First-principles data

YAgS2 (#166) by r2SCAN+rVV10 => V/N 21.1 Å3/atom
ZnBe2Br6 (#25) by rev-vdW-DF2 => magnetic moment per atom 0.00 μ_B/atom
Mg8Si3Ge (#221) by DFT (LDA) => Hill shear modulus 45.71 GPa, VRH-averaged elastic modulus E 108.9 GPa, maximum phonon frequency at Γ (simulation cell) 332.7 1/cm, formation energy referenced to the Fm-3m phases of Mg2Si and Mg2Ge -0.076 meV per atom, ν_VRH 0.191, longitudinal wave speed c_L in a polycrystal 7.121 km s⁻¹
Ca3MgGe2 (#224) by PET-OMAD-S (machine-learned potential) => Hill shear modulus 19.17 GPa, VRH-averaged elastic modulus E 49.04 GPa, maximum phonon frequency at Γ (simulation cell) 231.4 1/cm, formation energy referenced to the Fm-3m phases of Mg2Ge and Ca2Ge 31.10 meV per atom, ν_VRH 0.279, longitudinal wave speed c_L in a polycrystal 4.689 km s⁻¹